## trigonal Hf5Rb4O12 (space group P-3m1)
DFT (r2SCAN) results
energy above hull: 0.0 meV/atom
cohesive energy: 6.47 eV/atom
density: 7.69 g/cm³
formation energy with spin-orbit coupling: -3.189 eV/atom